At the GGA-PBEsol level, NaEuS2 (space group R-3m, No. 166) shows an intrinsic resistivity at 300 K of 59 μΩ·cm.
According to r²SCAN, Ca3Pd2 (space group R-3, No. 148) has an intrinsic resistivity at 300 K of 20 μΩ·cm.
According to r²SCAN, YNiSi (space group Pnma) has an intrinsic resistivity at 300 K of 43 μΩ·cm.
According to PBEsol with spin–orbit coupling, Y2HfN3 (space group Immm, No. 71) has an intrinsic resistivity at 300 K of 15 μΩ·cm.
At the GGA-PBEsol level, Te (space group Pm-3m, No. 221) (remark: doubtful) shows an intrinsic resistivity at 300 K of 16 μΩ·cm.
At the GGA-PBEsol level, RhPt2Si (space group C2/m) shows an intrinsic resistivity at 300 K of 39 μΩ·cm.
At the GGA-PBEsol level, LiCu2Ga4 (space group P4/mmm) shows an intrinsic resistivity at 300 K of 8 μΩ·cm.
At the PBEsol with spin–orbit coupling level, HfPdPtAu (space group I-4m2) shows an intrinsic resistivity at 300 K of 9 μΩ·cm.
According to r²SCAN, Ir4SiP (space group P4/mmm, No. 123) has an intrinsic resistivity at 300 K of 7 μΩ·cm.
According to r²SCAN, Mg2Y3Al (space group P-3m1) has an intrinsic resistivity at 300 K of 40 μΩ·cm.
At the PBEsol with spin–orbit coupling level, BaAuSn3 (space group I4mm, No. 107) shows an intrinsic resistivity at 300 K of 20 μΩ·cm.
According to r²SCAN, La4Zn2O (space group I4/mmm) has an intrinsic resistivity at 300 K of 53 μΩ·cm.